Calculated properties

formula & symmetry & theory & result \\
\hline
TiIrPtZn & F-43m & r²SCAN & conventional cell volume (16 atoms) 232.3 Å³ \\
Ti3Mn2In & P3m1 & r²SCAN & cell volume 99.90 Å³; number of atoms in the cell 6 \\
Rb2Pb2O3 & I213 & HSE06 & unit-cell volume 688.5 Å³; number of formula units Z 4 \\
trigonal TiAgAl$_3$ & No. 156 & PET-MAD-S 1.6 (machine-learned potential) & unit cell volume (5 atoms) 89.23 Å³ \\
MoW3O12 & P1 & PBEsol & volume of the unit cell 217.4 Å³; number of formula units Z 1; volume per atom 13.59 Å³ \\
AgBiSe2 & P3m1 & PBEsol & unit-cell volume 121.3 Å³; number of atoms in the cell 4; volume per atom 30.32 Å³ \\
tetragonal Ba$_2$RuMnBi$_4$ & No. 119 & MACE-MPA-0 (machine-learned potential) & volume of the unit cell (16 atoms) 509.1 Å³ \\
Mn₂YGeC & Cmcm, no. 63 & PBEsol & conventional cell volume (Z = 4) 274.7 Å³ \\